First-principles data

Task: estimate the HISS result for ordered Ba0.5Sr0.5Rh2GeAs (space group Amm2).
Answer: cell volume 406.4 Å³, number of atoms in the cell 20 and volume per atom 20.32 Å³

Task: estimate the PBE result for rock-salt scandium antimonide.
Answer: cell volume 204.0 Å³ and number of atoms in the cell 8

Task: estimate the HSE06 result for CaTa2O6 (space group C2/m).
Answer: cell volume (Z = 2) 249.5 Å³

Q: What does PBE+D4 give for In2GaAs3 (space group P3m1)?
A: The cell volume is 160.7 Å³ and the number of formula units Z is 1.

Task: estimate the PBEsol result for Au4Pd3Sc2 (space group C2/m).
Answer: cell volume 298.1 Å³ and number of formula units Z 2

Task: estimate the PET-OMat-S (machine-learned potential) result for K2Li2SnSe4 (space group C2/m).
Answer: cell volume 462.9 Å³ and number of atoms in the cell 18

Q: What does r²SCAN give for Ag3Mn4Y (space group P4/mmm)?
A: The cell volume (Z = 1) is 142.1 Å³.

Task: estimate the LDA result for thorium oxysulfide (ThOS) (space group P4/nmm).
Answer: cell volume (Z = 2) 102.4 Å³